Computed values

When Hf6TaNbAl4 (space group C2/m) is calculated with HSE06 hybrid DFT, the unit cell volume is 459.7 Å³ and the number of formula units Z is 2. When In2Ga2P3Sb (space group Amm2) is calculated with DFT-LDA, the unit cell volume is 386.6 Å³ and the number of formula units Z is 2. When CoF$_4$Fe$_2$O$_2$ (space group P2$_1$/c) is calculated with r²SCAN+U, the unit cell volume (18 atoms) is 202.5 Å³. We ran r²SCAN+rVV10 on Hg$_3$S$_2$Te (space group Cc) and found that its unit cell volume is 680.4 Å³, its number of formula units Z is 4 and its volume per atom is 28.35 Å³.